Computed values

We ran PBEsol, quasi-harmonic to first order on Ba2Cu3P4 [Ibam] and found that its average αL (PBEsol, 300–1000 K) is 16.1 ppm/K, its direction-averaged linear CTE at 300 K from PBEsol is 15.3 ppm/K, its Grüneisen γ (PBEsol, 300 K) is 1.74 and its PBEsol thermal pressure coefficient at 300 K is 3.52 MPa/K.